First-principles data

crystal; space group; case; functional; highest power factor over relaxation time (300 K) [×10¹⁰ W/(m K² s)]; highest power factor over relaxation time (600 K) [×10¹⁰ W/(m K² s)]; highest power factor over relaxation time (900 K) [×10¹⁰ W/(m K² s)]
B3O9RbZn4; P2/c; conduction electrons; r2SCAN+SOC; 2.9; 8.1; 14
m-GaTe; -; conduction electrons; r2SCAN+SOC; 12; 34; 66